Simulation summary

According to r2SCAN+rVV10 and r2SCAN, Rb$_{3}$BP$_{2}$ in No. 15 has an α$_{h}$ of 5.04, a hole polaron binding energy of 117 meV and a mean energy of the longitudinal polar phonons of 22 meV.
According to r2SCAN+rVV10 and r2SCAN, Ca4Se3S in P4/mmm has an α$_{h}$ of 1.67, a hole polaron binding energy of 60 meV, a hole-polaron mass m$_{pol}$ of 0.89 mₑ and a mean energy of the longitudinal polar phonons of 35 meV.